Computed values

RuSrF6 [P-1]
functional: r²SCAN
remark: without LO-TO splitting
highest phonon wavenumber at q = 0 (without LO–TO splitting): 620 cm⁻¹

Ga2MgGeO6 [C2/c]
functional: r²SCAN
remark: without LO-TO splitting
highest phonon wavenumber at q = 0 (without LO–TO splitting): 823 cm⁻¹

Pb4S2SeTe [Cm]
functional: optB88-vdW
remark: doubtful: it relaxed to a cell whose proportions differ from the given one's by over 8%; without LO-TO splitting
highest phonon wavenumber at q = 0 (without LO–TO splitting): 191 cm⁻¹

Ca2RhGeSn [C2/m]
functional: PET-MAD-S 1.6 (machine-learned potential)
remark: without LO-TO splitting
highest phonon wavenumber at q = 0 (without LO–TO splitting): 230 cm⁻¹

AgCa2SrN [P4/mmm]
functional: PET-OMAD-S (machine-learned potential)
remark: without LO-TO splitting
highest phonon wavenumber at q = 0 (without LO–TO splitting): 284 cm⁻¹

CrY3S6 [Pnnm]
functional: r²SCAN
remark: without LO-TO splitting
highest phonon wavenumber at q = 0 (without LO–TO splitting): 397 cm⁻¹

AuCaRbS2 [Cmme]
functional: HSE06
remark: without LO-TO splitting
highest phonon wavenumber at q = 0 (without LO–TO splitting): 348 cm⁻¹

Gd6As2PSb3 [C2/m]
functional: PBEsol
remark: without LO-TO splitting
highest phonon wavenumber at q = 0 (without LO–TO splitting): 240 cm⁻¹